LaMg2Au2Ge2 in R-3m; r2SCAN; number of 5d electrons per lanthanum atom in filled states: 2.2; E_F-referenced center of mass of the occupied La 5d partial DOS: -2.70 eV; number of 4f electrons per lanthanum atom in filled states: 0.2; E_F-referenced center of mass of the occupied La 4f partial DOS: -1.74 eV; number of 5d electrons per gold atom in filled states: 9.7; E_F-referenced center of mass of the occupied Au 5d partial DOS: -5.43 eV
VOF in P21/c; r²SCAN+U; number of 3d electrons per vanadium atom in filled states: 3.0; occupied V 3d band center relative to the valence band maximum: -2.15 eV; number of 2p electrons per oxygen atom in filled states: 5.0; occupied O 2p band center relative to the valence band maximum: -4.01 eV; number of 2p electrons per fluorine atom in filled states: 5.6; occupied F 2p band center relative to the valence band maximum: -5.95 eV
TiV2Pt in Ama2; r2SCAN; number of 3d electrons per titanium atom in filled states: 3.0; E_F-referenced center of mass of the occupied Ti 3d partial DOS: -1.90 eV; number of 3d electrons per vanadium atom in filled states: 3.9; E_F-referenced center of mass of the occupied V 3d partial DOS: -1.68 eV; number of 5d electrons per platinum atom in filled states: 8.8; E_F-referenced center of mass of the occupied Pt 5d partial DOS: -4.68 eV
Na2Y(CO3)F3 in Pbca; r2SCAN; number of 2p electrons per fluorine atom in filled states: 5.7; occupied F 2p band center relative to the valence band maximum: -3.08 eV